{"compound": "GaSr2BaO", "space_group": "P4/mmm", "method": "SevenNet-0 (machine-learned potential)", "formation energy [eV per atom]": -1.29}
{"compound": "In3AsS6", "space_group": "R-3m", "method": "r2SCAN+rVV10", "formation energy [eV per atom]": -0.41}
{"compound": "Lu3C2Sb", "space_group": "P63/mmc", "method": "r2SCAN", "formation energy [eV per atom]": -0.68}
{"compound": "Sn3TiO8", "space_group": "Immm", "method": "rev-vdW-DF2", "formation energy [eV per atom]": -2.12}
{"compound": "Bi2Ge3Te6", "space_group": "R-3m", "observed": "formation enthalpy -234 kJ/mol", "method": "r2SCAN+rVV10", "formation energy [eV per atom]": -0.13}
{"compound": "BiCdMgLi2Sb", "space_group": "Pmm2", "method": "HSE06", "formation energy [eV per atom]": -0.51}
{"compound": "Al3Ga2PSb2As2", "space_group": "C2", "method": "r2SCAN", "formation energy [eV per atom]": -0.41}
{"compound": "HfW2Si2C5", "space_group": "P3m1", "method": "optB88-vdW", "formation energy [eV per atom]": 0.19}
{"compound": "CrCl3", "space_group": "C2/m", "observed": "formation enthalpy -560 kJ/mol, or -1.45 eV/atom (monoclinic)", "method": "PBEsol", "formation energy [eV per atom]": -1.17}
{"compound": "Nb2BaO3", "space_group": "I4/mmm", "method": "r2SCAN", "formation energy [eV per atom]": -2.52}
{"compound": "Nb4FeSi", "space_group": "P4/mcc", "method": "r2SCAN", "formation energy [eV per atom]": -0.26}
{"compound": "ScHfRhGa", "space_group": "P4mm", "method": "r2SCAN", "formation energy [eV per atom]": -0.75}
{"compound": "Nb3Sc2Si4", "space_group": "P21/c", "method": "r2SCAN", "formation energy [eV per atom]": -0.87}
{"compound": "CsKLi2Sn2S4", "space_group": "Cm", "method": "r2SCAN+D3(BJ)-ATM", "remark": "doubtful: it includes the strain energy of another functional's geometry", "formation energy [eV per atom]": -1.15}
{"compound": "Ca3PdSn5", "space_group": "P-62m", "method": "r2SCAN", "formation energy [eV per atom]": -0.63}
{"compound": "SnGaRh6", "space_group": "Cmmm", "method": "SCAN+rVV10", "formation energy [eV per atom]": -0.28}
{"compound": "Mg2SrBaSi2", "space_group": "P4mm", "method": "r2SCAN", "formation energy [eV per atom]": -0.47}
{"compound": "NiFeP6", "space_group": "C2/m", "method": "r2SCAN", "formation energy [eV per atom]": -0.40}
{"compound": "V6PdPt", "space_group": "Pm-3", "method": "LDA", "remark": "doubtful: it includes the strain energy of another functional's geometry", "formation energy [eV per atom]": -0.29}
{"compound": "PtCa2Sb2", "space_group": "C2/m", "method": "r2SCAN+rVV10", "formation energy [eV per atom]": -1.02}
{"compound": "SnHgEuSe4", "space_group": "Ama2", "method": "PBE+U", "formation energy [eV per atom]": -1.05}
{"compound": "KNaAl2Sb8", "space_group": "P21/m", "method": "r2SCAN+rVV10", "formation energy [eV per atom]": -0.26}
{"compound": "IrLa2Si3", "space_group": "Fmmm", "method": "r2SCAN", "formation energy [eV per atom]": -0.98}
{"compound": "PdC10N2H8Cl4", "space_group": "P-1", "method": "r2SCAN+rVV10", "formation energy [eV per atom]": -0.15}